Computed values

cadmium chloride (CdCl2) [P-3m1, #164] | r2SCAN+rVV10 | density-of-states mass of the electrons: 0.38 mₑ | density-of-states mass of the holes: 24.16 mₑ | electrons' least distance to the next band, among the states near their edge: 2.59 eV | electron mass in the lightest direction: 0.36 mₑ | electron mass in the heaviest direction: 0.44 mₑ | distance from the electrons' edge to the other spin's: 0.00 eV
intermetallic Sc2Ni4Zn3 [Cmce, #64] | r2SCAN | permittivity at 633 nm (ε1): -7.5 | permittivity at 633 nm (ε2): 20
Mn5O9F [P1, #1] | r2SCAN+U+rVV10 shifted to the HSE06 gap | computed onset above band gap: 0.13 eV | onset of direct absorption at 10 per μm: 2.90 eV | direct absorption at 589 nm: 0.00 per μm | efficiency of an ideal solar cell 0.5 μm thick by direct absorption: 14.9 %
yttrium carbide (Y5C) [R-3m, #166] | MACE-MPA-0 (machine-learned potential) | lowest optical phonon at the zone centre (negative if imaginary): 36.15 cm⁻¹
SrAl2Si2O8 [P-3c1, #165], mobile holes (h⁺) | HSE06 + spin-orbit coupling | Seebeck coefficient at 600 K (doping 1e+18 per cm³): 759 μV/K | Seebeck coefficient at 600 K (doping 1e+19 per cm³): 560 μV/K | Seebeck coefficient at 600 K (doping 1e+20 per cm³): 363 μV/K | Seebeck coefficient at 600 K (doping 1e+21 per cm³): 171 μV/K
calcium palladium copper germanide (Ca2Pd3CuGe4) [P-4m2, #115] | r2SCAN | reflectance (450 nm): 47 % | reflectance (550 nm): 66 % | reflectance (633 nm): 73 % | reflectance (650 nm): 73 %
intermetallic ScMnPt6 [P4/mmm, #123] | r2SCAN | interband ε2 (3 eV): 24 | interband ε2 (5 eV): 7.5
beta-Si3N4 [P63/m], Si on N's site next to interstitial H | HSE06 | binding energy (positive if they attract) (Fermi level at the valence band's top): -0.89 eV | binding energy (positive if they attract) (Fermi level at mid-gap): 1.55 eV | binding energy (positive if they attract) (Fermi level at the conduction band's bottom): -0.07 eV | binding energy (positive if they attract) (between neutral defects): 3.41 eV
intermetallic BaCa2Ag2Sn2 [R-3m, #166] | PBEsol + spin-orbit coupling | phonon energy below which half of the resistivity at 77 K lies: 8.9 meV
beryllium palladium selenide (BePdSe2) [P-4m2, #115] | r2SCAN | formation energy: -0.6 eV/atom
Ba2Pt4InAs3 [P-4m2] | r2SCAN | quadrupole coupling size (In): 98.8 MHz | highest NQR line (In): 16.5 MHz
intermetallic Co4Ni3Cu [P2/m, #10], -2% uniaxial strain along [010] | PBEsol | net magnetic moment: 1.0 μB/atom
erbium cobalt bromide (Er6CoBr10) [P-1, #2] | r2SCAN+rVV10 (remark: without LO-TO splitting) | highest zone-center phonon frequency: 267 cm-1
ScHf4C3N2 [R-3m, #166] | r2SCAN | quadrupole coupling size (N): 0.275 MHz | highest NQR line (N): 0.206 MHz
Ba2InSbSe5 [Cmc2_1, #36] | r2SCAN+rVV10 shifted to the HSE06 gap | computed onset above band gap: 0.73 eV | onset of direct absorption at 10 per μm: 2.63 eV | direct absorption at 589 nm: 0.48 per μm | efficiency of an ideal solar cell 0.5 μm thick by direct absorption: 12.3 %
C11H8BrN3O [P-1] | r2SCAN+rVV10 | electrons per atom (filled shells, C 2p): 2.6 | band centre from the valence band top (filled shells, C 2p): -5.25 eV | electrons per atom (filled shells, H 1s): 0.6 | band centre from the valence band top (filled shells, H 1s): -6.33 eV | electrons per atom (filled shells, O 2p): 4.6 | band centre from the valence band top (filled shells, O 2p): -3.41 eV
Ca3Be6(B3O10)(BO3)2F [P63/m] | r2SCAN shifted to the HSE06 gap | onset of direct absorption at 1 per μm: 8.31 eV | computed onset above band gap: 0.58 eV | onset of direct absorption at 10 per μm: 8.83 eV | direct absorption at 589 nm: 0.00 per μm | efficiency of an ideal solar cell 0.5 μm thick by direct absorption: 0.0 %
titanium molybdenum silicide (TiMoSi4) [C2/m, #12] | r2SCAN | resistivity times mean free path along worst axis: 21.1 ×10⁻¹⁶ Ω m²
CsLiSO4 [Pnma, #62], K replacing Cs (KCs), in the growth that favours it most | r2SCAN with HSE06 band edges (remark: The perfect crystal gains by a distortion that a defect or a carrier set off in another calculation, so it is probably unstable at 0 K, and these numbers are for the undistorted form) | formation energy with Fermi level in mid gap: 0.34 eV
Nd2Ti2O5S2 [I4/mmm] | r2SCAN+rVV10 | density: 5.13 g/cm³ | energy above competing phases: -25 meV/atom
Ce2ZrGeN5 [Cmc2_1, #36] | HSE06 | sizes of the largest moments within atomic spheres (Ce): 0.85 μB
CuPuF6 [P-1] | r2SCAN shifted to the HSE06 gap | refractive index at long wavelengths: 1.62 | electronic permittivity: 2.62 | refractive index at 589 nm: 1.66 | birefringence at long wavelengths: 0.077 | birefringence at 589 nm: 0.088 | Abbe number: 21
RbSrPO4 [P21/m] | r2SCAN | hole mass (along b): 11 m_e | hole mass (at 7° from [101]): 11 m_e | hole mass (at 8° from [10−1]): 41 m_e
TaPt2S2Se4 [P3m1, #156], neutral Se-site vacancy (VSe) (site 1 of 4), 36-atom cell, from the pure elements | r2SCAN+D3(BJ) | formation energy: 1.9 eV
cubic barium sulfide (100)/cubic silicon (110), coincidence cell 2 | r2SCAN+rVV10 with HSE06 band edges | valence offset (film less substrate): -2.42 eV | conduction offset (film less substrate): -0.467 eV
FeAl(PO4)2 [C2] | r2SCAN+U | formation energy: -2.6 eV/atom
Ag2InAlTe4 [I-4] | r2SCAN | lowest optical phonon at the zone centre (negative if imaginary): 30.16 cm⁻¹ | mean lattice thermal conductivity at 300 K: 1.782 W/(m K) | lattice thermal conductivity across the c axis at 300 K: 1.820 W/(m K) | lattice thermal conductivity along the c axis at 300 K: 1.705 W/(m K) | mean lattice thermal conductivity at 300 K with a single isotope of each element: 1.787 W/(m K)
amorphous 44.2TiO2–33.1ZrO2–14.7Ta2O5–8Al2O3 (mol%) | r2SCAN+rVV10 (remark: a learned potential made the glass) | density: 5.430 g/cm³ | Young's modulus: 117.526 GPa | mean coordination of the cations: 5.745 | mean bond length: 1.993 Å | formation energy: -3.308 eV/atom
intermetallic Nb14MoPd [P4/mmm, #123] | r2SCAN | states at the Fermi level per eV per atom of its element (Nb 4d): 0.82 | states at the Fermi level per eV per atom of its element (Mo 4d): 0.73 | states at the Fermi level per eV per atom of its element (Pd 4d): 0.17
rhodium iridium zinc silicide (RhIrZn4Si2) [P-6m2, #187] | r2SCAN | field gradient Vzz (Rh): -2.16 ×10²¹ V/m² | field gradient's asymmetry (Rh): 0.00
rubidium americium oxide (Rb2AmO4) [I4/mmm, #139] | r2SCAN | computed band gap: 0.3 eV
bismuth tin oxide (Bi12SnO20) [I23, #197], H interstitial (H_{i}) | DD-RSH-CAM | transition level above valence band (+1/-1): 3.59 eV | transition level below conduction band (+1/-1): 0.56 eV